Simulation summary

| Crystal | Symmetry | Theory | Result |
|---|---|---|---|
| Sr-Ir-In compound Sr4Ir2In3 | C2/m | r2SCAN meta-GGA | imaginary part of the interband dielectric function at 0.5 eV 45; imaginary part of the interband dielectric function at 0.75 eV 32; imaginary part of the interband dielectric function at 1 eV 33; imaginary part of the interband dielectric function at 1.25 eV 23; imaginary part of the interband dielectric function at 1.5 eV 16; imaginary part of the interband dielectric function at 2 eV 13 |
| Pd6GaGe (palladium gallium germanide) | P4/mmm | r2SCAN meta-GGA | imaginary part of the interband dielectric function at 3 eV 16; imaginary part of the interband dielectric function at 5 eV 5.2 |
| Hf2Ni12P7 (hafnium nickel phosphide) | P-6 | r2SCAN meta-GGA | imaginary part of the interband dielectric function at 0.5 eV 101; imaginary part of the interband dielectric function at 0.75 eV 52; imaginary part of the interband dielectric function at 1 eV 36; imaginary part of the interband dielectric function at 1.25 eV 32; imaginary part of the interband dielectric function at 1.5 eV 23; imaginary part of the interband dielectric function at 2 eV 15 |
| NiPS | P21/c | r2SCAN meta-GGA | imaginary part of the interband dielectric function at 0.5 eV 46; imaginary part of the interband dielectric function at 0.75 eV 23; imaginary part of the interband dielectric function at 1 eV 14; imaginary part of the interband dielectric function at 1.25 eV 11; imaginary part of the interband dielectric function at 1.5 eV 12; imaginary part of the interband dielectric function at 2 eV 17 |
| Y6GeAs3S2 | C2/m | r2SCAN meta-GGA | imaginary part of the interband dielectric function at 0.5 eV 7.8; imaginary part of the interband dielectric function at 0.75 eV 4.2; imaginary part of the interband dielectric function at 1 eV 4.8; imaginary part of the interband dielectric function at 1.25 eV 6.7; imaginary part of the interband dielectric function at 1.5 eV 7.4; imaginary part of the interband dielectric function at 2 eV 6.7 |
| Ca-La-Rh compound Ca3La2Rh2 | C2/m | r2SCAN meta-GGA | imaginary part of the interband dielectric function at 0.5 eV 57; imaginary part of the interband dielectric function at 0.75 eV 39; imaginary part of the interband dielectric function at 1 eV 33; imaginary part of the interband dielectric function at 1.25 eV 24; imaginary part of the interband dielectric function at 1.5 eV 20; imaginary part of the interband dielectric function at 2 eV 17 |
| V-Rh-Ga compound VRhGa2 | P4/mmm | r2SCAN meta-GGA | imaginary part of the interband dielectric function at 0.5 eV 52; imaginary part of the interband dielectric function at 0.75 eV 30; imaginary part of the interband dielectric function at 1 eV 26; imaginary part of the interband dielectric function at 1.25 eV 23; imaginary part of the interband dielectric function at 1.5 eV 39; imaginary part of the interband dielectric function at 2 eV 20 |
| Y3Ni4Ge4 (yttrium nickel germanide) | Immm | r2SCAN meta-GGA | imaginary part of the interband dielectric function at 0.5 eV 81; imaginary part of the interband dielectric function at 0.75 eV 52; imaginary part of the interband dielectric function at 1 eV 24; imaginary part of the interband dielectric function at 1.25 eV 18; imaginary part of the interband dielectric function at 1.5 eV 13; imaginary part of the interband dielectric function at 2 eV 12 |
| Ti5NbC6 (titanium niobium carbide) | C2/m | r2SCAN meta-GGA | imaginary part of the interband dielectric function at 0.5 eV 12; imaginary part of the interband dielectric function at 0.75 eV 8.2; imaginary part of the interband dielectric function at 1 eV 8.4; imaginary part of the interband dielectric function at 1.25 eV 9.5; imaginary part of the interband dielectric function at 1.5 eV 13; imaginary part of the interband dielectric function at 2 eV 17 |
| Co-Rh compound Co3Rh4 | I4/mmm | r2SCAN meta-GGA | imaginary part of the interband dielectric function at 0.5 eV 107; imaginary part of the interband dielectric function at 0.75 eV 67; imaginary part of the interband dielectric function at 1 eV 52; imaginary part of the interband dielectric function at 1.25 eV 44; imaginary part of the interband dielectric function at 1.5 eV 34; imaginary part of the interband dielectric function at 2 eV 26 |
| Ba7Ru4O15Cl2 | R-3m | r2SCAN meta-GGA | imaginary part of the interband dielectric function at 3 eV 1.8; imaginary part of the interband dielectric function at 5 eV 3.5 |
| ScGaGe2 (scandium gallium germanide) | I4/mmm | r2SCAN meta-GGA | imaginary part of the interband dielectric function at 0.5 eV 69; imaginary part of the interband dielectric function at 0.75 eV 56; imaginary part of the interband dielectric function at 1 eV 51; imaginary part of the interband dielectric function at 1.25 eV 51; imaginary part of the interband dielectric function at 1.5 eV 49; imaginary part of the interband dielectric function at 2 eV 38 |
| ScRh3Si2 (scandium rhodium silicide) | Imma | r2SCAN meta-GGA | imaginary part of the interband dielectric function at 3 eV 14; imaginary part of the interband dielectric function at 5 eV 7.8 |
| Hf-Pd-In compound HfPd4In3 | I4/mmm | r2SCAN meta-GGA | imaginary part of the interband dielectric function at 3 eV 12; imaginary part of the interband dielectric function at 5 eV 8.4 |
| Ti-Pt compound TiPt | Cmcm | r2SCAN meta-GGA | imaginary part of the interband dielectric function at 0.5 eV 50; imaginary part of the interband dielectric function at 0.75 eV 50; imaginary part of the interband dielectric function at 1 eV 39; imaginary part of the interband dielectric function at 1.25 eV 38; imaginary part of the interband dielectric function at 1.5 eV 34; imaginary part of the interband dielectric function at 2 eV 22 |
| NiRh2Zn3 | P-3m1 | r2SCAN meta-GGA | imaginary part of the interband dielectric function at 3 eV 10; imaginary part of the interband dielectric function at 5 eV 7.1 |
| Pd2AgAs (palladium silver arsenide) | P4/mmm | r2SCAN meta-GGA | imaginary part of the interband dielectric function at 0.5 eV 66; imaginary part of the interband dielectric function at 0.75 eV 43; imaginary part of the interband dielectric function at 1 eV 20; imaginary part of the interband dielectric function at 1.25 eV 19; imaginary part of the interband dielectric function at 1.5 eV 28; imaginary part of the interband dielectric function at 2 eV 18 |
| TaVP (tantalum vanadium phosphide) | P-62m | r2SCAN meta-GGA | imaginary part of the interband dielectric function at 0.5 eV 77; imaginary part of the interband dielectric function at 0.75 eV 51; imaginary part of the interband dielectric function at 1 eV 37; imaginary part of the interband dielectric function at 1.25 eV 30; imaginary part of the interband dielectric function at 1.5 eV 36; imaginary part of the interband dielectric function at 2 eV 36 |
| GdPuMn2As2O2 | P4mm | r2SCAN meta-GGA | imaginary part of the interband dielectric function at 3 eV 9.3; imaginary part of the interband dielectric function at 5 eV 6.8 |
| Sr-Ni-In compound SrNi2In5 | Immm | r2SCAN meta-GGA | imaginary part of the interband dielectric function at 0.5 eV 38; imaginary part of the interband dielectric function at 0.75 eV 43; imaginary part of the interband dielectric function at 1 eV 47; imaginary part of the interband dielectric function at 1.25 eV 38; imaginary part of the interband dielectric function at 1.5 eV 28; imaginary part of the interband dielectric function at 2 eV 17 |
| VMnB4 | I-4m2 | r2SCAN meta-GGA | imaginary part of the interband dielectric function at 3 eV 13; imaginary part of the interband dielectric function at 5 eV 9.1 |
| Ti6CuP2 | P-62m | r2SCAN meta-GGA | imaginary part of the interband dielectric function at 3 eV 14; imaginary part of the interband dielectric function at 5 eV 7.3 |
| Pd-Au-Al compound PdAu8Al2 | C2/m | r2SCAN meta-GGA | imaginary part of the interband dielectric function at 0.5 eV 90; imaginary part of the interband dielectric function at 0.75 eV 58; imaginary part of the interband dielectric function at 1 eV 31; imaginary part of the interband dielectric function at 1.25 eV 18; imaginary part of the interband dielectric function at 1.5 eV 13; imaginary part of the interband dielectric function at 2 eV 11 |
| MgZr2Pd3 | P-3m1 | r2SCAN meta-GGA | imaginary part of the interband dielectric function at 0.5 eV 120; imaginary part of the interband dielectric function at 0.75 eV 46; imaginary part of the interband dielectric function at 1 eV 26; imaginary part of the interband dielectric function at 1.25 eV 15; imaginary part of the interband dielectric function at 1.5 eV 11; imaginary part of the interband dielectric function at 2 eV 9.9 |
| SrAg3Ga2 | C2/m | r2SCAN meta-GGA | imaginary part of the interband dielectric function at 3 eV 4.6; imaginary part of the interband dielectric function at 5 eV 5.4 |
| LaPtSi (lanthanum platinum silicide) | P213 | r2SCAN meta-GGA | imaginary part of the interband dielectric function at 3 eV 9.9; imaginary part of the interband dielectric function at 5 eV 7.1 |
| LaRhIrSnP | P4/nmm | r2SCAN meta-GGA | imaginary part of the interband dielectric function at 3 eV 12; imaginary part of the interband dielectric function at 5 eV 8.9 |
| Sc3BiAsO | P21/m | r2SCAN meta-GGA | imaginary part of the interband dielectric function at 0.5 eV 22; imaginary part of the interband dielectric function at 0.75 eV 13; imaginary part of the interband dielectric function at 1 eV 7.1; imaginary part of the interband dielectric function at 1.25 eV 5.3; imaginary part of the interband dielectric function at 1.5 eV 5.9; imaginary part of the interband dielectric function at 2 eV 9.6 |
| Zr2Ir | I4/mcm | r2SCAN meta-GGA | imaginary part of the interband dielectric function at 0.5 eV 68; imaginary part of the interband dielectric function at 0.75 eV 71; imaginary part of the interband dielectric function at 1 eV 51; imaginary part of the interband dielectric function at 1.25 eV 32; imaginary part of the interband dielectric function at 1.5 eV 22; imaginary part of the interband dielectric function at 2 eV 22 |
| Ru-Ir compound Ru4Ir5 | I4/mmm | r2SCAN meta-GGA | imaginary part of the interband dielectric function at 3 eV 21; imaginary part of the interband dielectric function at 5 eV 5.4 |
| Ta4NiPt | P4/mcc | r2SCAN meta-GGA | imaginary part of the interband dielectric function at 0.5 eV 70; imaginary part of the interband dielectric function at 0.75 eV 48; imaginary part of the interband dielectric function at 1 eV 40; imaginary part of the interband dielectric function at 1.25 eV 40; imaginary part of the interband dielectric function at 1.5 eV 34; imaginary part of the interband dielectric function at 2 eV 23 |
| Pt-Cu compound PtCu2 | I41/amd | r2SCAN meta-GGA | imaginary part of the interband dielectric function at 0.5 eV 54; imaginary part of the interband dielectric function at 0.75 eV 59; imaginary part of the interband dielectric function at 1 eV 58; imaginary part of the interband dielectric function at 1.25 eV 39; imaginary part of the interband dielectric function at 1.5 eV 31; imaginary part of the interband dielectric function at 2 eV 19 |